{"formula": "2H-SiC", "sg": "P63mc", "case": "+2.4% uniaxial strain along [0001], other dimensions held", "xc": "PBE0@PBE", "theoretical smallest direct gap [eV]": 5.873, "expt.": "unstrained SiC (3C, F-43m): smallest direct gap 6.0 eV (298 K)"}
{"formula": "CaPbTe2", "sg": "P4/mmm", "xc": "r2SCAN+rVV10", "density [g/cm³]": 6.28, "energy above competing phases [meV/atom]": 8, "cohesive energy [eV/atom]": 3.78}
{"formula": "cubic titanium carbide", "case": "-1.5% axial strain along [111] at fixed cross-section", "xc": "PBEsol", "resistivity times mean free path, ρλ (along c) [10⁻¹⁶ Ω m²]": 21.04, "energy relative to the unstrained cell [meV/atom]": 3.449, "uniaxial stress, positive in tension [GPa]": -7.575}
{"formula": "OsTe2 (osmium ditelluride)", "sg": "Pnnm, No. 58", "xc": "r²SCAN", "net moment [μB/atom]": 0.00}
{"formula": "VOCl (vanadium(III) oxychloride)", "sg": "Pmmn, No. 59", "case": "two-dimensional crystal, 2-layer slab", "xc": "r2SCAN+D3(BJ)", "cleavage energy [J/m2]": 0.26}
{"formula": "Mg6SbP2", "sg": "Immm, No. 71", "xc": "r²SCAN", "share of sunlight that a flat surface absorbs [%]": 51, "plasmonic quality −ε1/ε2 at 532 nm": 0.00, "reflectance at 532 nm [%]": 43, "transmittance of daylight through a film 10 nm thick [%]": 59, "contrast of the reflectance between polarisations at 532 nm [points]": 59}
{"formula": "Sr4SeS3", "sg": "Pm-3m", "xc": "PET-OMAD-S (machine-learned potential)", "bulk modulus [GPa]": 48}
{"formula": "CuAgBr2", "sg": "P4/mmm, No. 123", "xc": "PBEsol", "remark": "doubtful: the cell and its end members may not have kept one structure", "energy of mixing from AgBr and CuBr in the Fm-3m structure [meV/atom]": 45.36}
{"formula": "cristobalite-type boron phosphate", "sg": "I-4, No. 82", "case": "+2% (100) biaxial strain", "xc": "PBEsol", "hole mass (harmonic mean over directions) [m_e]": 3.788, "shear modulus (Hill average) [GPa]": 59.37, "Young's modulus (Hill average) [GPa]": 127.8, "energy relative to the unstrained cell [meV/atom]": 4.834, "mean in-plane stress, positive in tension [GPa]": 3.723}
{"formula": "TaMo3N4", "sg": "P-6m2, No. 187", "xc": "MACE-MPA-0 (machine-learned potential)", "shear modulus (Hill average) [GPa]": 181.2, "Young's modulus (Hill average) [GPa]": 471.0, "elastic constant C11 [GPa]": 615.5, "elastic constant C12 [GPa]": 257.4, "elastic constant C13 [GPa]": 254.1, "elastic constant C33 [GPa]": 780.6}
{"formula": "Y2ScZrSb2", "sg": "P-4m2, No. 115", "xc": "r²SCAN", "energy of formation [eV/atom]": -0.98}
{"formula": "InGaSSe", "sg": "R3m", "case": "sheet, 2 layers", "xc": "PBE+D3", "cleavage energy [J/m2]": 0.29}